DFT results

Within HSE, KNa3Ag2SbBi (space group Pm) is found to have a unit cell volume of 235.9 Å³ and a number of atoms in the cell of 8. Within r²SCAN+D4, PF3 (space group Pnma, No. 62) is found to have a volume of the unit cell (16 atoms) of 274.4 Å³. Within r²SCAN-L, In4PN2Sb (space group P-4m2, No. 115) is found to have a unit-cell volume (8 atoms) of 178.3 Å³. YIr2CuB (space group P4/mmm, No. 123) was studied in r²SCAN, where its cell volume V equals 73.05 Å³ and its number of formula units Z equals 1. LaAgO2 (space group R-3m, No. 166) was studied in r²SCAN, where its unit cell volume (hexagonal axes, Z = 3) equals 233.3 Å³. Within GGA-PBEsol, LaAuS2 (space group R-3m, No. 166) is found to have a cell volume (hexagonal axes, Z = 3) of 365.5 Å³. Within MACE-MPA-0 (machine-learned potential), CdCu2O3 (space group P3m1) is found to have a conventional cell volume (Z = 2) of 158.6 Å³. Within HSE, Ta4Pd (space group I4/m, No. 87) is found to have a unit cell volume of 174.6 Å³, a number of formula units Z of 2 and a volume per atom of 17.46 Å³. Within PET-MAD-S 1.6+D3(BJ) (machine-learned potential), cubic Rb2TeBr6 is found to have a volume of the unit cell of 1235 Å³, a number of atoms in the cell of 36 and a volume per atom of 34.30 Å³. LiMg2CoAs2 (space group P-4m2, No. 115) was studied in r²SCAN+rVV10, where its unit-cell volume (6 atoms) equals 110.8 Å³. CsBa2LuS4 (space group Cmmm, No. 65) was studied in r²SCAN+rVV10, where its cell volume V equals 480.3 Å³ and its number of atoms in the cell equals 16. MoSSe (space group P-3m1, No. 164) was studied in GFN1-xTB (tight binding) (remark: doubtful: it relaxed to a cell whose proportions differ from the given one's by over 8%), where its unit cell volume equals 114.7 Å³ and its number of atoms in the cell equals 6. Within HSE, Tl2CdGeS4 (space group I-42m, No. 121) is found to have a unit cell volume of 410.1 Å³ and a number of formula units Z of 2. NaNb3O6 (space group Immm, No. 71) was studied in HSE, where its cell volume (Z = 4) equals 473.2 Å³. Within r²SCAN0, cubic GeTe is found to have a volume of the unit cell of 210.6 Å³ and a number of formula units Z of 4. Within GGA-PBE, InGa2AlAs4 (space group Pm, No. 6) is found to have a unit cell volume of 200.8 Å³, a number of atoms in the cell of 8 and a volume per atom of 25.11 Å³. SnHf2SiO8 (space group C2/m, No. 12) was studied in r²SCAN, where its cell volume (24 atoms) equals 268.0 Å³ and its volume per atom equals 11.17 Å³. CoNiSi2 (space group Pmm2, No. 25) was studied in TPSS, where its cell volume equals 44.38 Å³ and its number of formula units Z equals 1. Bi11CrF36 (space group C2, No. 5) was studied in r²SCAN0, where its unit-cell volume (96 atoms) equals 1241 Å³. Cu2GeO2 (space group C2/c) was studied in MACE-MPA-0 (machine-learned potential), where its cell volume V equals 266.8 Å³ and its number of formula units Z equals 4. Fe3Co (space group P4/nmm, No. 129) was studied in EAM (force field), where its volume of the conventional unit cell (8 atoms) equals 92.34 Å³. Co4PtNi3 (space group R3m, No. 160) was studied in MACE-MPA-0 (machine-learned potential), where its cell volume (hexagonal axes) equals 283.9 Å³ and its number of formula units Z equals 3. Sc3Ta3Os8Sn2 (space group Pm-3m, No. 221) was studied in r²SCAN+rVV10, where its unit-cell volume equals 256.6 Å³ and its number of atoms in the cell equals 16. Sc2Rh7Zn7 (space group R-3m) was studied in r²SCAN, where its volume of the unit cell (hexagonal axes, 48 atoms) equals 675.4 Å³.